Simulation summary

We ran DFT (r2SCAN) on a (100)-oriented RhLaMgGe2 surface (I-4m2) (12.5 Å film) and found that its surface energy is 1.36 J/m2.
When PdCsCl3 (Pm-3m) is calculated with r2SCAN+rVV10 shifted to the HSE06 gap, the refractive index at long wavelengths is 2.99, the electronic permittivity is 8.95, the refractive index at 589 nm is 6.99, the onset of direct absorption at 1 per μm is 2.17 eV, the computed onset above band gap is 0.78 eV and the onset of direct absorption at 10 per μm is 2.17 eV.